First-principles data

Calculations on La₂Ir₄Sb₃As [P-4m2] with r2SCAN yield an E_hull of 42 meV per atom, an atomisation energy per atom of 5.46 eV per atom, a total DOS at the Fermi energy of 0.52 per eV per atom, a bare linear specific-heat coefficient γ_b of 12.4 mJ/(mol K²), a ρ of 11.71 g/cm^3 and an E_form (SOC) of -0.759 eV per atom. In experiments on Nb3Au (A15, Pm-3n), the Sommerfeld coefficient is 22.84 mJ/(mol K²). Calculations on Nb₃Au [Cmmm] with PBEsol+DMFT yield a γ_el of 7.600 mJ/(mol K²). Calculations on Ru2SbAs3 [Pm] with r2SCAN yield a vibrational entropy S_vib at T = 50 K of 9.6 J/(mol K), a vibrational entropy S_vib at T = 100 K of 46.8 J/(mol K), a vibrational entropy S_vib at T = 200 K of 120.6 J/(mol K), a vibrational entropy S_vib at T = 298 K of 174.0 J/(mol K), a vibrational entropy S_vib at T = 600 K of 274.2 J/(mol K) and a vibrational entropy S_vib at T = 1000 K of 349.8 J/(mol K). With r2SCAN, we obtain for Mg₁₄ZrBi [Amm2] an E_hull of 73 meV per atom, an atomisation energy per atom of 2.01 eV per atom, a total DOS at the Fermi energy of 0.43 per eV per atom, a bare linear specific-heat coefficient γ_b of 16.2 mJ/(mol K²), a ρ of 2.92 g/cm^3 and an E_form (SOC) of -0.004 eV per atom. With r2SCAN, we obtain for BaAg₂VSeS₃ [P1] a vibrational entropy S_vib at T = 50 K of 64.0 J/(mol K), a vibrational entropy S_vib at T = 100 K of 140.8 J/(mol K), a vibrational entropy S_vib at T = 200 K of 249.6 J/(mol K), a vibrational entropy S_vib at T = 298 K of 321.6 J/(mol K), a vibrational entropy S_vib at T = 600 K of 456.8 J/(mol K) and a vibrational entropy S_vib at T = 1000 K of 557.6 J/(mol K). Calculations on Ti₂Pt₃ [C2/m] with PBEsol+DMFT yield a γ_el of 12.870 mJ/(mol K²). Calculations on TbCoSi₂ [Cmcm] with r2SCAN yield an E_hull of 0.0 meV per atom, a total DOS at the Fermi energy of 0.44 per eV per atom, a bare linear specific-heat coefficient γ_b of 4.16 mJ/(mol K²) and a ρ of 7.05 g/cm^3. Calculations on Au2Ge [C2/m] with r2SCAN yield an E_hull of 116 meV per atom, an atomisation energy per atom of 3.46 eV per atom, a total DOS at the Fermi energy of 0.35 per eV per atom, a bare linear specific-heat coefficient γ_b of 2.46 mJ/(mol K²), a ρ of 13.95 g/cm^3 and an E_form (SOC) of 0.116 eV per atom. Calculations on LaCoSn [P4/nmm] with PBEsol+DMFT yield a γ_el of 21.351 mJ/(mol K²). Calculations on LaMnCuC [P4/nmm] with r2SCAN yield an E_hull of 148 meV per atom, an atomisation energy per atom of 4.77 eV per atom, a total DOS at the Fermi energy of 0.31 per eV per atom, a bare linear specific-heat coefficient γ_b of 2.92 mJ/(mol K²) and a ρ of 7.11 g/cm^3. With r2SCAN, we obtain for PdAgSn₂ [P-3m1] an E_hull of 45 meV per atom, an atomisation energy per atom of 3.58 eV per atom, a total DOS at the Fermi energy of 0.34 per eV per atom, a bare linear specific-heat coefficient γ_b of 3.24 mJ/(mol K²), a ρ of 8.70 g/cm^3 and an E_form (SOC) of -0.204 eV per atom. With PBEsol+DMFT, we obtain for Zr₃Fe₂Rh [P4/mmm] a γ_el of 23.958 mJ/(mol K²). With PBEsol+DMFT, we obtain for dimolybdenum nitride (Mo2N) [P6₃/mmc] a γ_el of 7.050 mJ/(mol K²). With r2SCAN+DMFT at 600 K with a fixed double counting, we obtain for TiPtSi [Pnma] a magnetic-ion character at the poorer band edge in DMFT, set to 0 if gapless or if a wide band determines the gap of 0.00 % and an electronic heat capacity coefficient by DMFT of 1.104 mJ/(mol K²). With r2SCAN, we obtain for Mn2TiS4 [Imma] an E_hull of 37 meV per atom, an atomisation energy per atom of 4.52 eV per atom, a total DOS at the Fermi energy of 0.19 per eV per atom, a bare linear specific-heat coefficient γ_b of 3.15 mJ/(mol K²) and a ρ of 3.50 g/cm^3. With a learned potential, harmonic, on a structure that the potential relaxed and DFT didn't, we obtain for Sr₄Ga₁₁Si₁₂ [Pm-3n] (element: Sr) an upper-to-lower edge frequency ratio of the lowest phonon band gap (machine-learning potential, 1 if no gap) of 1.07, a zero-point vibrational energy (ZPVE) from a machine-learning interatomic potential of 35.3 meV per atom, a MLIP vibrational entropy S_vib at 298 K of 926 J/(mol K), a Sr phonon band center (MLIP) of 62 cm⁻¹ and a 1D u_rms (Sr, 298 K, ML potential) of 0.201 Å.